DFT results

tetragonal ordered NbW0.5Mo0.5 (P4mm) was studied in DFT-HSE06, where its DOS near E_F (about ±0.2 eV) equals 0.517 states/eV per atom and its ⟨v_F⟩ equals 8.118 10⁵ m/s.

Within r2SCAN with HSE06 band edges, MgAg on top of H-terminated diamond(001) (remark: this method failed its lab check) is found to have a Schottky barrier height for electrons of 4.49 eV and a Schottky barrier height for holes of 0.81 eV.

rhombohedral NaScBi2O6 (R3) was studied in DFT-PBEsol, where its lowest ω_opt(Γ) (< 0 if imaginary) equals 114.9 cm^-1.

Within r2SCAN+rVV10, Mg3Sb2 (I-42d) is found to have a ΔE_f of -0.49 eV per atom. In the lab, Mg3Sb2 (trigonal, P-3m1) shows a formation enthalpy of -313 kJ/mol (298 K).

cubic V6WSn (Pm-3) (at the lattice parameters of V6WGe) was studied in DFT-r2SCAN, where its bulk resistivity at room temperature equals 55.9 uOhm cm.

Within r2SCAN+rVV10, triclinic C15H8OCl4 (P1) is found to have an energy above the ground-state hull of 252 meV atom⁻¹, an atomisation energy per atom of 5.17 eV per atom and a density of 1.73 g cm⁻³.

a film of Zr3Al3C5(0001) on SrZnO2(001) was studied in r2SCAN+rVV10 with HSE06 band edges (remark: this method failed a lab check: a barrier's change between two metals on one substrate), where its Schottky barrier height for electrons equals 0.837 eV and its Schottky barrier height for holes equals 3.02 eV.

Within DFT-HSE06, tetragonal Sr2AlBiO6 (I4/m) (remark: doubtful) is found to have a reciprocal of the direction-averaged inverse hole effective mass of 1.219 mₑ.

Within r2SCAN+rVV10, triclinic NaNpH2Cl8 (P-1) is found to have an elastic modulus c44 of 6.0 GPa, an elastic modulus c55 of 6.7 GPa, an elastic modulus c66 of 2.1 GPa, an elastic modulus c14 of -2.5 GPa, an elastic modulus c15 of 0.2 GPa and an elastic modulus c16 of -1.5 GPa.

rhombohedral InAs3 (R-3m) was studied in DFT-r2SCAN, where its ρλ product along the least favorable axis equals 61.9 ×10⁻¹⁶ Ω m².

the 2D heterostructure GeI2/PtSe2 was studied in HSE06 with r2SCAN's spin-orbit shift, where its calculated bandgap of PtSe2 equals 1.741 eV and its calculated bandgap of GeI2 equals 2.665 eV.

Within DFT-r2SCAN, tetragonal ZrCo2Ge2 (I4/mmm) is found to have a max. atomic-sphere spin moment m_s of 0.80 Bohr magnetons.

Within DFT-PBEsol, Ge substituting for As (next to 1 As, 2 Co and 1 Fe) in FeCoAs4 (P2/m) (1 in 16) is found to have a spin polarisation near the Fermi level of -7.80 %, a total spin moment m_s of the cell of 0.568 Bohr magnetons and a maximum site-projected spin moment of 0.200 Bohr magnetons.

Cs3Cd2PuBr9 (P-3m1) was studied in r2SCAN+U, where its shortest Cd–Br distance equals 2.77 Å, its shortest Pu–Br distance equals 2.92 Å and its shortest Cs–Br distance equals 3.94 Å.

Within r2SCAN with HSE06 band edges, Mg on Cu's site in CuGaSeS (I212121) is found to have an E(+1/0) - E_VBM of 1.72 eV and an E_CBM - E(+1/0) of 0.02 eV.

MgHg2S3 (Imm2) was studied in DFT-PBEsol, where its average electron effective mass equals 0.08 mₑ.

rhombohedral ordered InSe0.75S0.25 (R3m) ((0001) in-plane biaxial strain of +2%) was studied in r2SCAN+D3(BJ), where its mean atomic volume equals 29.4 Å³/atom.

Within DFT-r2SCAN, Mg3Rh2 (I4/mmm) is found to have a bulk modulus K of 87 GPa.

RbHg2GaTe4 (I222) (on the lattice of RbHg2InTe4) was studied in rSCAN (remark: doubtful), where its reciprocal of the direction-averaged inverse hole effective mass equals 1.252 mₑ.

Within DFT-r2SCAN, monoclinic Y6CN2S3 (C2/m) is found to have a mean atomic volume of 18.1 Å³/atom.

trigonal SrLa2Mn3O9 (P-3c1) was studied in r2SCAN+U, where its mean atomic volume equals 11.7 Å³/atom.

TaAg2Al3 (P4mm) was studied in SOGGA11, where its mean atomic volume equals 17.4 Å³/atom.

Within r2SCAN+rVV10, rhombohedral NaBa3TaS6 (R-3c) is found to have a root mean square atomic displacement (Na, ∥ c, 298 K) of 0.108 Å, a u_rms of Na perpendicular to c at 298 K of 0.146 Å, a root mean square atomic displacement (Ba, ∥ c, 298 K) of 0.105 Å, a u_rms of Ba perpendicular to c at 298 K of 0.099 Å, a root mean square atomic displacement (Ta, ∥ c, 298 K) of 0.092 Å and a u_rms of Ta perpendicular to c at 298 K of 0.088 Å.

Within DFT-r2SCAN, MgS2O7 (P-1) is found to have a rate of change of the band gap with pressure of 88.3 meV/GPa, a calculated band-gap deformation potential dE_g/d ln V of -2.84 eV, a calculated rate of change of the minimum vertical gap with the natural logarithm of volume of -2.84 eV and a bulk modulus under hydrostatic loading of 32.2 GPa.

rhombohedral K4MnBr6 (R-3c) was studied in PBE0, where its calculated largest eigenvalue gap in the neighborhood of the Fermi level equals 5.161 eV, its calculated electronic gap between occupied and empty levels equals 5.161 eV and its maximum site-projected spin moment equals 4.576 Bohr magnetons.

Within DFT-HSE06, interstitial H in Y3IrO6 (R-3) is found to have an E(+1/-1) - E_VBM of 1.78 eV and an E_CBM - E(+1/-1) of 2.07 eV.

tetragonal Zn5Ga8Al (I-4) was studied in DFT-r2SCAN, where its principal EFG component V_zz at the Al site equals -1.64 ×10²¹ V/m², its EFG asymmetry (Al) equals 0.00, its magnitude of the Al quadrupole coupling constant equals 5.80 MHz and its Al NQR frequency ν_NQR (highest line) equals 1.74 MHz.

Within r2SCAN with HSE06 band edges, arsenic substituting for oxygen in α-Al2O3 (optimal growth conditions for forming the defect) (remark: further charges may be stable) is found to have an E_form at the VBM (q = +2) of 1.05 eV, an E_form at the VBM (q = +1) of 4.22 eV, an E_form at the VBM (q = 0) of 8.00 eV and an E_form at the VBM (q = -1) of 12.84 eV.

Ca3ScRhO6 (R-3c) was studied in DFT-r2SCAN, where its centroid of the Ca-projected phonon DOS equals 211 cm^-1, its centroid of the Sc-projected phonon DOS equals 303 cm^-1, its centroid of the Rh-projected phonon DOS equals 268 cm^-1 and its centroid of the O-projected phonon DOS equals 404 cm^-1.

Within r2SCAN shifted to the HSE06 gap, rhombohedral SrTaF6 (R-3m) is found to have a calculated absorption edge offset above E_g of 0.08 eV, a direct optical absorption onset E_onset at 10 μm⁻¹ of 8.89 eV, an α_dir(589 nm) of 0.00 per μm and an ideal solar conversion efficiency of a 0.5 micron thick PV cell without phonon-assisted absorption of 4.5 %.

a film of TaSb2(20-1) on Gd2O3(110) was studied in r2SCAN+rVV10 with HSE06 band edges (remark: this method failed a lab check: a barrier's change between two metals on one substrate; 4f levels left out), where its Schottky barrier height for electrons equals 2.42 eV and its Schottky barrier height for holes equals 2.97 eV.

Within DFT-r2SCAN, Ba2Ga7Si (P-4m2) is found to have a real part of the dielectric function at 633 nm of -0.20 and an ε″(633 nm) of 26.